{"compound": "CsBa3SnBi", "space_group": "R3m", "system": "temperature: 600", "method": "self-consistent phonons (a learned potential corrected by r2SCAN, on DFT's structure as the potential relaxed it when warm)", "lowest static mode wavenumber in the superlattice at 600 K from SCPH using an r2SCAN-corrected machine-learned force field [cm^-1]": 18, "static ω of the softest cell-doubling phonon (T = 600 K, SCPH, r²SCAN-corrected ML potential) [cm^-1]": 18, "static SCPH frequency of the lowest zone-center optical mode at 600 K using an r2SCAN-corrected MLIP [cm^-1]": 33, "lowest optical phonon frequency at q = 0 in the static limit, if the mode is polar, at 600 K from SCPH with a machine-learned potential corrected to r2SCAN [cm^-1]": 33, "anharmonicity measure σ at 600 K from SCPH with an r2SCAN-corrected potential": 0.38, "SCPH phonon free energy at 600 K using a machine-learned potential corrected to r2SCAN [meV per atom]": -301.9}
{"compound": "TlCuSb2Te4", "space_group": "R3m, no. 160", "system": "temperature: 600", "method": "self-consistent phonons (a learned potential corrected by r2SCAN, on DFT's structure as the potential relaxed it when warm)", "lowest static mode wavenumber in the superlattice at 600 K from SCPH using an r2SCAN-corrected machine-learned force field [cm^-1]": 6, "static ω of the softest cell-doubling phonon (T = 600 K, SCPH, r²SCAN-corrected ML potential) [cm^-1]": 6, "static SCPH frequency of the lowest zone-center optical mode at 600 K using an r2SCAN-corrected MLIP [cm^-1]": 9, "lowest optical phonon frequency at q = 0 in the static limit, if the mode is polar, at 600 K from SCPH with a machine-learned potential corrected to r2SCAN [cm^-1]": 9, "anharmonicity measure σ at 600 K from SCPH with an r2SCAN-corrected potential": 0.51, "volume at 600 K from SCPH with an r2SCAN-corrected machine-learned potential [Å³ per atom]": 32.49}
{"compound": "Na2Ag3Sb5Te10", "space_group": "C2/m, no. 12", "system": "temperature: 600", "method": "self-consistent phonons (a learned potential corrected by r2SCAN, on DFT's structure as the potential relaxed it when warm)", "lowest static mode wavenumber in the superlattice at 600 K from SCPH using an r2SCAN-corrected machine-learned force field [cm^-1]": -22, "static ω of the softest cell-doubling phonon (T = 600 K, SCPH, r²SCAN-corrected ML potential) [cm^-1]": -22, "static SCPH frequency of the lowest zone-center optical mode at 600 K using an r2SCAN-corrected MLIP [cm^-1]": -9, "anharmonicity measure σ at 600 K from SCPH with an r2SCAN-corrected potential": 0.57, "σ^A (600 K, SCPH, r2SCAN-corrected MLIP, no zero-point motion)": 0.56}